Computed values

At the HSE06, corrected for spin-orbit coupling level, Ba<sub>2</sub>BiInSe<sub>5</sub> (space group #36) shows an energy of formation of -1.34 eV per atom.